Calculated properties

Pb3Ge10Te10S3 (R3) (temperature: 300, bands: hse06, carriers: holes, doping: 19) was studied in strained cells' stresses (r2SCAN+rVV10), where its longitudinal modulus, as AMSET was given it equals 61 GPa.